First-principles data

DFT-r2SCAN run on SrMgCuSn2 in I-4m2 finished: bulk modulus = 51 GPa
DFT-r2SCAN run on Zr2MoPd in P4/mmm finished: bulk modulus = 151 GPa
DFT-r2SCAN run on FePd5Se in P4/mmm, tetragonal finished: bulk modulus = 151 GPa
SevenNet-l3i5 (machine-learned potential) run on CuIrN4 in Cmmm, orthorhombic finished: bulk modulus = 165 GPa
DFT-r2SCAN run on Al3ScZr12 in P4/mmm, tetragonal finished: bulk modulus = 96 GPa
DFT-r2SCAN run on Ge2PdTi2 in C2/m, monoclinic finished: bulk modulus = 148 GPa
DFT-PBEsol run on CdMoIr2 in P4/mmm finished: bulk modulus = 237 GPa
DFT-r2SCAN run on BaGe2Rh3 in Imma, orthorhombic finished: bulk modulus = 132 GPa
DFT-r2SCAN run on Co2Cr in Cmcm, orthorhombic finished: bulk modulus = 143 GPa
DFT-r2SCAN run on P2SSc4Se in I-4m2, tetragonal finished: bulk modulus = 98 GPa
DFT-r2SCAN run on AgIn3La4 in P4/mmm, tetragonal finished: bulk modulus = 50 GPa
DFT-r2SCAN run on PtSr2Zn3 in Fmmm, orthorhombic finished: bulk modulus = 48 GPa
EAM (force field) run on Ag3Ni2Pd5 in Pm, monoclinic finished: bulk modulus = 157 GPa
r2SCAN+rVV10 run on Sr3AlSb3 in Cmce finished: bulk modulus = 39 GPa [expt.: bulk modulus 34.2 GPa (speed of sound)]
DFT-PBEsol run on Co2FeIn in Immm, orthorhombic finished: bulk modulus = 186 GPa
r2SCAN+rVV10 run on AgTa2Te4 in Pm, monoclinic finished: bulk modulus = 59 GPa